Within DFT (r2SCAN), monoclinic SnGe₂O₆ (C2/c) is found to have a specific heat at constant volume at 298 K of 0.446 J/(g K).

orthorhombic C₃H₅KN₂O₅ (Pnnm) was studied in r2SCAN+rVV10, where its specific heat at constant volume at 298 K equals 1.04 J/(g K).

monoclinic ordered BaSe₀.₂₅S₀.₇₅ (P2/m) was studied in r2SCAN+rVV10, where its specific heat at constant volume at 298 K equals 0.266 J/(g K).

Within r2SCAN+rVV10, rhombohedral Ba₃LaScS₆ (R-3c) is found to have a specific heat at constant volume at 298 K of 0.326 J/(g K).

Within DFT (r2SCAN), hexagonal Y₃(SeO₃)₄F (P6₃) is found to have a specific heat at constant volume at 298 K of 0.484 J/(g K).

spiroffite-type Co₂Te₃O₈ was studied in r2SCAN+U, where its specific heat at constant volume at 298 K equals 0.403 J/(g K).

Within DFT (r2SCAN), monoclinic LiLuW₂O₈ (P2/c) is found to have a specific heat at constant volume at 298 K of 0.326 J/(g K).

Ca4Al6O12S (I-43m) was studied in DFT (r2SCAN), where its specific heat at constant volume at 298 K equals 0.738 J/(g K).

Within r2SCAN+rVV10, monoclinic AgGaTeSe (Cc) is found to have a specific heat at constant volume at 298 K of 0.249 J/(g K).

Within r2SCAN+rVV10, rhombohedral Bi₅Al₃Cl₁₂ (R-3c) is found to have a specific heat at constant volume at 298 K of 0.295 J/(g K).

Within DFT (r2SCAN), monoclinic K₂Ag₄S₃ (C2/m) is found to have a specific heat at constant volume at 298 K of 0.357 J/(g K).

Within DFT (r2SCAN), monoclinic Sr₂Ru₃O₈ (C2/m) is found to have a specific heat at constant volume at 298 K of 0.418 J/(g K).

Within r2SCAN+rVV10, tetragonal AgGaSnSe₄ (I-4) is found to have a specific heat at constant volume at 298 K of 0.272 J/(g K).

clinohedrite (CaZnSiO₄·H₂O) was studied in DFT (r2SCAN), where its specific heat at constant volume at 298 K equals 0.712 J/(g K).